compound; symmetry; experiment; theory; bulk modulus [GPa]
Cu2Se; P4212; -; r2SCAN; 26
Rh3Nb; Pm-3m, No. 221; -; BLYP; 220
TiNa2O3; Cmc21, No. 36; -; PBEsol; 46
Zn8SeTe7; P-4m2; -; Stillinger-Weber (force field); 58
RhNb15; Pm-3m, No. 221; -; r2SCAN; 183
In2Zn15Ca2; R-3m, No. 166; -; r2SCAN; 75
CaB2GeO6; R-3, No. 148; -; LDA; 152
Au2AgGeTe4; I-42m, No. 121; -; r2SCAN+rVV10; 57
GdAgTe2; P-421m; -; r2SCAN; 43
FeGdC2; Amm2, No. 38; -; r2SCAN; 147
AlZr3C; Pm-3m, No. 221; -; r2SCAN; 142
CaAgBiTe3; P21/m; -; r2SCAN+rVV10; 39
Ag2CS3; P21/m, No. 11; -; SevenNet-0 (machine-learned potential); 24
zinc-blende GaAs; -; bulk modulus = 76 GPa (polycrystal, 298 K); r2SCAN0; 79
BiHf2; I4/mmm, No. 139; -; r2SCAN; 83
Nb2PtAl3; P63/mmc; -; r2SCAN; 179
CrAsO4; Cmmm, No. 65; -; r2SCAN+U; 241
MnPt4; I4/m; -; r2SCAN; 227
IrFe2; C2/m, No. 12; -; PET-OMat-S (machine-learned potential); 169
NF3·HF; Cm, No. 8; -; r2SCAN+rVV10; 9
BiGaBa3; C2/m, No. 12; -; r2SCAN+rVV10; 21
Y3LuZn2In2; P-4m2; -; r2SCAN; 66
gadolinite (FeBe2Y2Si2O10); -; -; r2SCAN+U; 158
Ca2NiGe; R3m; -; r2SCAN+rVV10; 32
InZnPS; R3m, No. 160; -; r2SCAN; 70
ScFeGe; P-62m; -; r2SCAN; 111
PtSrSb2; Cmcm, No. 63; -; r2SCAN+rVV10; 71
TiAgNaF6; P312, No. 149; -; SevenNet-l3i5+D3(BJ) (machine-learned potential); 32
Ta2Zr3N4; P63/mmc, No. 194; -; r2SCAN; 272
C6H18FeHgN4S5Sb2; P-1, No. 2; -; r2SCAN+rVV10; 18
Ni12Sb3As2; P2/m; -; r2SCAN+rVV10; 171
BaZn(CO3)F2; P63/m; -; r2SCAN; 70